Ni2AgCuIn2 (space group P3m1), biaxially strained by -3% in the (11-20) plane, cell otherwise fixed; LDA; calculated Eg: 0.00 eV
Be3Mn4Ge3O12S (space group P-43n); r2SCAN+U; net magnetic moment μ: 0.00 μB/atom
Al0.4375Ga0.5625As0.5P0.5/In0.3125Ga0.6875P heterojunction, (001) orientation, at the in-plane lattice constant of GaAs; HSE06 + SOC; conduction band offset Ec(In0.3125Ga0.6875P) − Ec(Al0.4375Ga0.5625As0.5P0.5): 0.090 eV; valence band offset Ev(Al0.4375Ga0.5625As0.5P0.5) − Ev(In0.3125Ga0.6875P): 0.007 eV; calculated Eg(Al0.4375Ga0.5625As0.5P0.5): 1.863 eV; calculated Eg(In0.3125Ga0.6875P): 1.960 eV
BiInS2 (space group C2/c); r2SCAN + SOC (remark: The undoped crystal's own electrons and holes change the coefficient by 10 μV/K or more up to 10²¹ per cm³ at 300 K, up to 10²¹ at 600 K and up to 10²¹ at 900 K, and the second set's often at heavier doping and lower temperature too. Those values, of which some even have their sign reversed, hang on the overlap, and on giving electrons and holes the same relaxation time. r2SCAN can close a real gap. HSE06 gives these bands no gap); intrinsic S at 600 K: -3 μV/K; intrinsic S at 900 K: -6 μV/K
YBe3As3 (space group R-3); r2SCAN + SOC; split-off energy Δso: 0.33 eV; VB spin splitting: 0.00 meV; k-linear spin-splitting coefficient of the valence band: 0.00 eV Å; conduction-band spin splitting Δc: 0.00 meV; spin-splitting coefficient αCB: 0.00 eV Å
Mg2(SO3)(SO4) (space group P-1); HSE06; calculated direct gap Eg^dir: 6.74 eV; calculated band-gap energy (incl. SOC): 6.61 eV
(011) AgTaS3 surface (space group Cmcm), S termination above S; r2SCAN; displacement of surface sulfur atoms away from the middle of the slab: -0.10 Å
La2Ni4CuSb3 (space group P-4m2); r2SCAN; mass per unit volume: 8.17 g/cm³